Computed values

Mo2Ca3Si4O14 (C2/c) / r2SCAN+U / cell volume per atom 12.2 Å³ per atom